{"compound": "hollandite TiO2", "space_group": "I4/m", "method": "DFT-HSE06", "unit cell volume [Å³]": 305.0, "number of formula units Z": 8, "volume per atom [Å³]": 12.71}
{"compound": "MoCu", "space_group": "R-3m, #166", "method": "PW91", "unit cell volume (hexagonal axes, 6 atoms) [Å³]": 85.49, "volume per atom [Å³]": 14.25}
{"compound": "Ag8Hf3Zr(PO4)8", "space_group": "P-1, #2", "method": "r2SCANh", "unit cell volume [Å³]": 735.8, "number of formula units Z": 1}
{"compound": "PaNb27V26C54", "space_group": "P-3m1, #164", "method": "DFT-PBEsol", "unit cell volume [Å³]": 1085, "number of atoms in the cell": 108, "volume per atom [Å³]": 10.05}
{"compound": "TaSb2", "space_group": "P-1", "method": "DFT-r2SCAN", "unit cell volume (Z = 2) [Å³]": 136.7}
{"compound": "TlCoF6", "space_group": "R-3, #148", "method": "DFT-r2SCAN", "unit cell volume (hexagonal axes, Z = 3) [Å³]": 322.3, "volume per atom [Å³]": 13.43}
{"compound": "CdZn6Al", "space_group": "P-6m2, #187", "method": "DFT-r2SCAN", "unit cell volume [Å³]": 125.4, "number of atoms in the cell": 8}
{"compound": "LaCoNb2O7Cl", "space_group": "P4/mmm, #123", "method": "PET-OMat-S (machine-learned potential)", "unit cell volume (12 atoms) [Å³]": 183.8}
{"compound": "NiCu2Sn4", "space_group": "C2/m, #12", "method": "DFT-r2SCAN", "unit cell volume [Å³]": 265.1, "number of formula units Z": 2}
{"compound": "FeCo3Ni4", "space_group": "R3m, #160", "method": "MEAM (force field)", "unit cell volume (hexagonal axes, Z = 3) [Å³]": 266.4}
{"compound": "GeIn2Te4", "space_group": "R3m", "method": "r2SCAN+rVV10", "unit cell volume (hexagonal axes, Z = 3) [Å³]": 628.2}
{"compound": "CdGa4P4S", "space_group": "R3m", "method": "PET-OMAD-S (machine-learned potential)", "unit cell volume (hexagonal axes, 30 atoms) [Å³]": 627.0}